Compound	Space group	Functional	Result
PuNa2Br5	Cmcm	HSE06 hybrid DFT	calculated lowest direct bandgap 3.53 eV
monoclinic barium carbonate	-	r2SCAN meta-GGA	calculated lowest direct bandgap 5.15 eV
calcium hydride	P-62m	r2SCAN meta-GGA	calculated lowest direct bandgap 4.17 eV
Al10Si2O19	Pm	GW (G0W0 from r2SCAN)	calculated lowest direct bandgap 7.56 eV; QP weight at the VBM 0.81; spectral weight of the quasiparticle peak at the CBM 0.86